Simulation summary

Ag3MoO3F3 in R3 by r2SCAN shifted to the HSE06 gap → long-wavelength limit of the optical refractive index n_∞ 2.07, high-frequency dielectric constant ε_∞ 4.30, 589 nm refractive index 2.16, optical anisotropy Δn in the long-wavelength limit 0.240, optical anisotropy Δn (589 nm) 0.290, Abbe number (ν_d) 16
K2Al2O3F2 in C2/m, P_{O} (4-fold site), 1 in 12 by GGA-PBEsol → net μ_spin per cell 1 Bohr magnetons, largest local spin magnetic moment μ_spin 0.418 Bohr magnetons